Formula, Symmetry, Case, Functional, Result
rhombohedral thorium(IV) nitride, "R-3m, No. 166", "(10-11) slab, terminated by N over Th", r2SCAN, outer atoms move out from slab middle (N) -0.84 Å
tetragonal In2CuAsTe2, "I-4m2, No. 119", "(116) slab, terminated by Te over CuIn2As", r2SCAN+rVV10, outer atoms move out from slab middle (Te) 0.10 Å
triclinic C18H16CdN14O2, "P-1, No. 2", "(2-10) slab, terminated by H over H3N", r2SCAN+rVV10, outer atoms move out from slab middle (H) 0.19 Å
orthorhombic CuRb2Br2Cl2, "Cmce, No. 64", "(001) slab, terminated by Cl over Rb2CuBr2", r2SCAN+rVV10, outer atoms move out from slab middle (Cl) -0.06 Å
hexagonal Al3Pd2Ca, "P6/mmm, No. 191", "(10-10) slab, terminated by a half layer of Al over Pd", r2SCAN, outer atoms move out from slab middle (Al) -0.13 Å
K2GeF6, P-3m1, "(01-11) surface, ending in 2 F over F", r2SCAN, outer atoms move out from slab middle (F) -0.01 Å